r2SCAN meta-GGA gives Co2PdPt [Cmmm] an imaginary part of the interband dielectric function at 0.5 eV of 60, an imaginary part of the interband dielectric function at 0.75 eV of 43, an imaginary part of the interband dielectric function at 1 eV of 35, an imaginary part of the interband dielectric function at 1.25 eV of 34, an imaginary part of the interband dielectric function at 1.5 eV of 33 and an imaginary part of the interband dielectric function at 2 eV of 26.
r2SCAN meta-GGA gives Ni8PtP2 [Cm] an imaginary part of the interband dielectric function at 0.5 eV of 123, an imaginary part of the interband dielectric function at 0.75 eV of 72, an imaginary part of the interband dielectric function at 1 eV of 47, an imaginary part of the interband dielectric function at 1.25 eV of 36, an imaginary part of the interband dielectric function at 1.5 eV of 30 and an imaginary part of the interband dielectric function at 2 eV of 19.
r2SCAN+rVV10 gives Mo3S4Se2Te2W [P3m1] an imaginary part of the interband dielectric function at 3 eV of 14 and an imaginary part of the interband dielectric function at 5 eV of 14.
r2SCAN meta-GGA predicts that Th2Hg3Sn3 [Pmmm] has an imaginary part of the interband dielectric function at 3 eV of 9.6 and an imaginary part of the interband dielectric function at 5 eV of 8.4.
r2SCAN meta-GGA gives AgAu4Sb [Cmmm] an imaginary part of the interband dielectric function at 0.5 eV of 53, an imaginary part of the interband dielectric function at 0.75 eV of 40, an imaginary part of the interband dielectric function at 1 eV of 30, an imaginary part of the interband dielectric function at 1.25 eV of 29, an imaginary part of the interband dielectric function at 1.5 eV of 25 and an imaginary part of the interband dielectric function at 2 eV of 23.
r2SCAN meta-GGA predicts that AsSnTi [P4/nmm] has an imaginary part of the interband dielectric function at 3 eV of 15 and an imaginary part of the interband dielectric function at 5 eV of 7.4.
r2SCAN meta-GGA predicts that AuCa2Ga4Pt3 [P-4m2] has an imaginary part of the interband dielectric function at 3 eV of 5.3 and an imaginary part of the interband dielectric function at 5 eV of 6.0.
r2SCAN meta-GGA predicts that Pt2CuAu [R-3m] has an imaginary part of the interband dielectric function at 3 eV of 9.5 and an imaginary part of the interband dielectric function at 5 eV of 4.9.
r2SCAN meta-GGA predicts that Al3BaPt [I4mm] has an imaginary part of the interband dielectric function at 3 eV of 9.2 and an imaginary part of the interband dielectric function at 5 eV of 6.3.
r2SCAN meta-GGA predicts that SrAgSi3 [I4mm] has an imaginary part of the interband dielectric function at 0.5 eV of 45, an imaginary part of the interband dielectric function at 0.75 eV of 19, an imaginary part of the interband dielectric function at 1 eV of 17, an imaginary part of the interband dielectric function at 1.25 eV of 18, an imaginary part of the interband dielectric function at 1.5 eV of 18 and an imaginary part of the interband dielectric function at 2 eV of 18.
r2SCAN meta-GGA predicts that SrPdScSe3 [Cmcm] has an imaginary part of the interband dielectric function at 3 eV of 5.1 and an imaginary part of the interband dielectric function at 5 eV of 5.6.
r2SCAN meta-GGA predicts that BaIr3Zn2 [P6/mmm] has an imaginary part of the interband dielectric function at 0.5 eV of 46, an imaginary part of the interband dielectric function at 0.75 eV of 54, an imaginary part of the interband dielectric function at 1 eV of 53, an imaginary part of the interband dielectric function at 1.25 eV of 45, an imaginary part of the interband dielectric function at 1.5 eV of 36 and an imaginary part of the interband dielectric function at 2 eV of 23.
r2SCAN meta-GGA predicts that NbPd2Au2 [C2/m] has an imaginary part of the interband dielectric function at 0.5 eV of 18, an imaginary part of the interband dielectric function at 0.75 eV of 23, an imaginary part of the interband dielectric function at 1 eV of 39, an imaginary part of the interband dielectric function at 1.25 eV of 39, an imaginary part of the interband dielectric function at 1.5 eV of 31 and an imaginary part of the interband dielectric function at 2 eV of 29.
r2SCAN meta-GGA predicts that Ba3Ga4Zn [Pmmn] has an imaginary part of the interband dielectric function at 3 eV of 13 and an imaginary part of the interband dielectric function at 5 eV of 5.4.
r2SCAN+rVV10 predicts that BaHf4S8 [R-3m] has an imaginary part of the interband dielectric function at 3 eV of 9.3 and an imaginary part of the interband dielectric function at 5 eV of 2.9.
r2SCAN meta-GGA predicts that Bi2Pt3 [Ibam] has an imaginary part of the interband dielectric function at 3 eV of 16 and an imaginary part of the interband dielectric function at 5 eV of 8.9.